We ran PBE+D3(BJ) on WReSeTe3 (Pm) and found that its volume of the conventional unit cell (Z = 2) is 280.7 Å³ and its volume per atom is 23.39 Å³.